formula  symmetry  case  theory  remark  result
wurtzite magnesium selenide  -  vacant selenium site  hybrid DFT (HSE06)  -  transition level above valence band (+2/0) 2.09 eV; transition level below conduction band (+2/0) 1.59 eV
orthorhombic hafnium dioxide  Pca2$_{1}$, No. 29  vacancy–lanthanum defect pair (Va$_\text{O}$–La$_\text{Hf}$)  PBE0  -  transition level above valence band (+2/+1) 0.79 eV; transition level above valence band (+1/0) 4.33 eV; transition level above valence band (0/-1) 5.00 eV; transition level above valence band (-1/-3) 5.80 eV
hexagonal CaAgP  P-62m, No. 189  strontium-for-silver substitution  hybrid DFT (HSE06)  -  transition level above valence band (+1/0) 0.15 eV; transition level below conduction band (+1/0) 0.00 eV
hexagonal magnesium imide  P6/m, No. 175  neodymium-for-magnesium substitution, Wyckoff 6j, x = 0.07, y = 0.43, z = 0  r2SCAN with HSE06 band edges  4f levels left out  transition level above valence band (+1/0) 3.39 eV; transition level below conduction band (+1/0) 0.12 eV
monoclinic BaAg$_{2}$PdF$_{6}$  C2/m, No. 12  vacant fluorine site, 4e (0.25, 0.25, 0)  DD-RSH-CAM  -  transition level above valence band (+1/0) 4.19 eV; transition level below conduction band (+1/0) 2.15 eV
Ba4PtTi2O10  Cmce  F on O's site, site 8f at 0 0.23 0.35  hybrid DFT (HSE06)  -  transition level above valence band (+1/-1) 2.51 eV; transition level below conduction band (+1/-1) 1.20 eV